Simulation summary

Compound & Symmetry & Method & Result \\
\hline
NaGaAsH & P3m1 & PET-OMAD-S (machine-learned potential) & unit cell volume (4 atoms) 73.82 Å³ \\
Ta$_2$O$_5$ & No. 139 & LDA & unit cell volume (Z = 2) 260.7 Å³ \\
BeMgGeSiAs$_4$ & No. 82 & PBEsol & cell volume (16 atoms) 344.1 Å³ \\
K2SnSeTe & P21/m & r2SCAN-L & unit-cell volume 391.2 Å³; number of atoms in the cell 10 \\
Bi$_2$CuK$_5$ & No. 166 & HSE06 & unit-cell volume (hexagonal axes, Z = 3) 917.4 Å³ \\
OsMnSi$_2$ & No. 4 & PET-OMat-S (machine-learned potential) & unit cell volume 101.3 Å³; number of formula units Z 2 \\
Pr$_3$O$_4$Br & No. 63 & HSE06 & cell volume V 648.0 Å³; number of atoms in the cell 32 \\
AcCsS$_2$ & No. 166 & r2SCAN+rVV10 & cell volume (hexagonal axes, 12 atoms) 415.3 Å³ \\
SnLaMg & No. 139 & PET-OMat-S (machine-learned potential) & unit cell volume 348.6 Å³; number of atoms in the cell 12 \\
CrGeP$_2$ & No. 122 & PBE & cell volume V 324.0 Å³; number of atoms in the cell 16; volume per atom 20.25 Å³ \\
Tl$_8$Si$_3$Te$_3$S$_7$ & No. 1 & r2SCAN+rVV10 & unit cell volume (21 atoms) 624.1 Å³ \\
ZrSrO$_3$ & No. 99 & CHGNet 0.3.0 (machine-learned potential) & cell volume 74.55 Å³; number of atoms in the cell 5 \\